## CuZnZr₂ (#123)
r2SCAN results
volume of the unit cell (4 atoms): 71.16 Å³

## F₈PbRb₂Th (#6)
r2SCAN results
unit cell volume: 218.0 Å³
number of atoms in the cell: 12